Calculated properties

1. Sr3Rh2O6 in R-3c, at 300 K: r2SCAN κL ∥ a (within one 100 nm grain) 2.8 W/(m·K), b-axis lattice thermal conductivity of a single 100 nm grain 2.8 W/(m·K), intragranular κ_lat along the c axis (grain size 100 nm) 5.6 W/(m·K)
2. Zn3TeSe2 in Cc, monoclinic: r²SCAN+rVV10 formation energy from the elements -0.72 eV/atom
3. Cu2GaAlSe2S2 in C2, monoclinic, positive charge carriers (holes): HSE06 + SOC maximum power factor divided by relaxation time at 300 K 15 ×10¹⁰ W/(m K² s), maximum power factor divided by relaxation time at 600 K 47 ×10¹⁰ W/(m K² s), maximum power factor divided by relaxation time at 900 K 72 ×10¹⁰ W/(m K² s)
4. LiIrGa2 in Fm-3m: r2SCAN imaginary part of the interband dielectric function at 0.5 eV 37, imaginary part of the interband dielectric function at 0.75 eV 27, imaginary part of the interband dielectric function at 1 eV 17, imaginary part of the interband dielectric function at 1.25 eV 9.3, imaginary part of the interband dielectric function at 1.5 eV 5.8, imaginary part of the interband dielectric function at 2 eV 4.5
5. BaPd4F12 in Im-3m: r2SCAN normalized volume derivative of the magnetic moment, (V/M)(dM/dV) 1.11, bulk modulus under hydrostatic loading 88.3 GPa
6. CuNbO3 in C2/m, monoclinic, point defect N_O, 4i site at (0.13, 0, 0.44), under the growth conditions most favorable for the defect: r²SCAN with HSE06 band edges (remark: further charges may be stable) formation energy E_f of the defect with charge 0 for a Fermi level at the top of the valence band 3.67 eV, formation energy E_f of the defect with charge -1 for a Fermi level at the top of the valence band 4.16 eV
7. Hf3Ta4TiSi4 in Amm2, orthorhombic, +2% (001) biaxial strain, out-of-plane dimension fixed: HSE06 computed energy gap 0.00 eV
8. zinc-blende GaP in F-43m, Cd on Ga's site next to Cd on Ga's site: HSE06 binding energy Eb (Cd_Ga (q = -1) + Cd_Ga (q = -1) + h⁺ -> (Cd_Ga-Cd_Ga) (q = -1), energy released on pairing) 0.21 eV, binding energy Eb (Cd_Ga (q = -1) + Cd_Ga (q = -1) -> (Cd_Ga-Cd_Ga) (q = -2), energy released on pairing) -0.38 eV
9. Ag2ZnZr2F14 in C2/m, monoclinic, (100) surface, AgF3-terminated, with Zr beneath: r2SCAN surface energy σ 0.42 J/m^2
10. Ba3P14 in P21/c, monoclinic: r2SCAN F_vib(50 K) 43 meV atom⁻¹, F_vib(100 K) 39 meV atom⁻¹, F_vib(200 K) 22 meV atom⁻¹, F_vib(298 K) -5 meV atom⁻¹, F_vib(600 K) -127 meV atom⁻¹, F_vib(1000 K) -347 meV atom⁻¹
11. NaPr(SeO4)2 in P-1, interstitial Na, in equilibrium with the phases into which the crystal would decompose: r²SCAN with HSE06 band edges (remark: further charges may be stable) formation energy E_f of the defect with charge +1 for a Fermi level at the top of the valence band -2.25 eV
12. BaSr3O4 in Pm-3m, cubic, point defect N_O: r²SCAN, against HSE06's band edges donor depth below Ec 3.28 eV, N defect level depth (deepest level) 1.45 eV, EA − EV 2.48 eV
13. CsRaSiO3(OH) in P21, monoclinic: r²SCAN shifted to the HSE06 gap direct absorption onset at α = 1 μm⁻¹ 6.16 eV, computed offset of the absorption onset above the band gap 0.90 eV, direct absorption onset at α = 10 μm⁻¹ 6.77 eV, absorption coefficient at 589 nm from direct transitions 0.00 per μm, theoretical maximum power conversion efficiency of a 0.5 μm thick solar cell from direct absorption 0.0 %
14. PtAgB in R-3m, rhombohedral: r2SCAN imaginary part of the interband dielectric function at 3 eV 11, imaginary part of the interband dielectric function at 5 eV 6.8
15. Y4SiTe2Se in P2/m, monoclinic: r²SCAN+rVV10 nearest-neighbour Y–Si distance 2.81 Å, nearest-neighbour Y–Se distance 2.90 Å, nearest-neighbour Y–Te distance 3.08 Å
16. Be in P63/mmc, hexagonal: rev-vdW-DF2 rigidity modulus μ of the isotropic aggregate 157 GPa, polycrystalline Young's modulus E 329 GPa, isotropic transverse contraction ratio 0.0493, elastic stiffness coefficient c11 306 GPa, elastic stiffness coefficient c12 25.0 GPa, elastic stiffness coefficient c13 13.7 GPa [experiment: shear modulus = 143 GPa (hcp), Young's modulus = 293 GPa (polycrystal, commercial sheet), Poisson's ratio = 0.05 (isotropic), C11 = 292.3 GPa (single crystal, 298 K, adiabatic), C12 = 26.7 GPa (single crystal, 298 K, adiabatic), C13 = 14 GPa (hcp, single crystal)]
17. NaSi2N3 in Cmc21, orthorhombic: HSE06 computed minimum direct band gap 5.83 eV
18. Tl2TbHoSe4 in P2/m, monoclinic: r²SCAN+rVV10 ΔE(VB1–VB2) 0.99 eV
19. Mg3Al2Si3O12 garnet, point defect Sc_Mg: r²SCAN with HSE06 band edges photoluminescence linewidth at 300 K for recombination of a valence-band hole with the defect in charge state 0 0.75 eV
20. BaSr2CaPt in P4/mmm, tetragonal: r2SCAN normalized volume derivative of the magnetic moment, (V/M)(dM/dV) 6.63, bulk modulus under hydrostatic loading 23.6 GPa
21. BaLaZn2Si2 in P-3m1, trigonal, point defect Cd_Zn, substituted fraction x = 1/8: r2SCAN density of states within about 0.4 eV of the Fermi energy 0.474 states/eV per atom
22. A15 Mo3Al: r2SCAN F_vib(50 K) 43 meV atom⁻¹, F_vib(100 K) 41 meV atom⁻¹, F_vib(200 K) 30 meV atom⁻¹, F_vib(298 K) 8 meV atom⁻¹, F_vib(600 K) -98 meV atom⁻¹, F_vib(1000 K) -299 meV atom⁻¹
23. Ir5Rh4 in Immm, orthorhombic, (001) surface, film 11.4 angstroms in thickness: r²SCAN+SOC density of states within about 0.2 eV of the Fermi energy 1.132 states/eV per atom
24. Ta2WSi6 in C222, orthorhombic: PBEsol formation energy from the elements -0.51 eV/atom
25. Y2Hf2Sn2N in I4/mmm, tetragonal: r2SCAN orbital-resolved DOS at EF for Y 4d (eV⁻¹ per Y atom) 1.19, orbital-resolved DOS at EF for Hf 5d (eV⁻¹ per Hf atom) 0.82, orbital-resolved DOS at EF for Sn 5s (eV⁻¹ per Sn atom) 0.008, orbital-resolved DOS at EF for Sn 5p (eV⁻¹ per Sn atom) 0.25, orbital-resolved DOS at EF for N 2p (eV⁻¹ per N atom) 0.10
26. Sr2PtGe3 in Fmmm, orthorhombic: r2SCAN small-sphere absorption in water over the 400–700 nm range 13 μm²/μm³, small-sphere absorption in water over the 700–1350 nm range 6.8 μm²/μm³
27. MnPtS4 in C2/m: r²SCAN+rVV10 valence band DOS mass 1.8 m_0, hole effective density of states (Nv) at 300 K 6.2e+19 cm⁻³, energy offset ΔE to the next same-spin valence band 0.33 eV
28. chalcopyrite AgGaS2: HSE06 computed minimum direct band gap 2.29 eV [experiment: band gap = 2.7 eV (chalcopyrite, 298 K)]
29. Hf2ZrNbN4 in Pmm2, orthorhombic, point defect v_Nb (q = 0), 32 atoms per supercell, pure elements as reference: HSE06 (remark: doubtful: it includes the strain energy of another functional's geometry) formation energy 0.80 eV
30. langbeinite-type K2Be3Mn2F12: HSE06 largest absolute integrated magnetization in any Mn atomic sphere 4.29 μB
31. Mg2PtGe2 in C2/m, monoclinic: r2SCAN DOS at the Fermi level 0.27 per eV per atom
32. CaAg4Au8 in I4/mmm: r2SCAN intensity reflection coefficient at 450 nm 47 %, intensity reflection coefficient at 550 nm 72 %, intensity reflection coefficient at 633 nm 79 %, intensity reflection coefficient at 650 nm 80 %